Formula; Space group; Theory; Result
antiperovskite ZnCo3C; -; PBEsol; "cell volume V 50.48 Å³; number of formula units Z 1"
tetragonal Ge2Sn2STe3; P4mm, tetragonal; PET-OMat-S (machine-learned potential); cell volume V (8 atoms) 229.6 Å³
rock-salt lutetium nitride; -; HSE06; "cell volume V 107.6 Å³; number of atoms in the cell 8"
rhombohedral Pd6LaB; R-3m, rhombohedral; r2SCAN; cell volume V (hexagonal axes, 24 atoms) 414.2 Å³
orthorhombic plutonium monosilicide; Pnma, orthorhombic; r2SCAN; cell volume V (Z = 4) 177.2 Å³
MoZrN2; P4/mmm; AM05; cell volume V (4 atoms) 43.08 Å³
triclinic C18H12Br4; P-1, triclinic; LDA; cell volume V (34 atoms) 396.0 Å³
CdMgHg2STe3; Aem2; PBE; "cell volume V 1064 Å³; number of atoms in the cell 32"
orthorhombic lanthanum oxycarbonate; Cmcm, orthorhombic; r2SCAN; "cell volume V 461.1 Å³; number of atoms in the cell 32"
rhombohedral AlInZn2La4; R-3m, rhombohedral; r2SCAN; "cell volume V (hexagonal axes) 677.5 Å³; number of formula units Z 3"
trigonal PtSeTe; P3m1, trigonal; PBEsol; "cell volume V (Z = 1) 65.50 Å³; volume per atom 21.83 Å³"
tetragonal lanthanum copper oxyselenide; P4/nmm, tetragonal; vdW-DF2; cell volume V (Z = 2) 161.2 Å³
triclinic Zn3NaBO5; P1, triclinic; r2SCAN; "cell volume V (10 atoms) 105.4 Å³; volume per atom 10.54 Å³"
triclinic K2Ge4Se4S5; P1, triclinic; r2SCAN; "cell volume V 407.1 Å³; number of atoms in the cell 15"
orthorhombic Cu3Au4Ru; Pmmm, orthorhombic; PET-OMat-S (machine-learned potential); "cell volume V 122.2 Å³; number of atoms in the cell 8"
orthorhombic BaB2C4; Ama2, orthorhombic; r2SCAN; "cell volume V 372.4 Å³; number of atoms in the cell 28; volume per atom 13.30 Å³"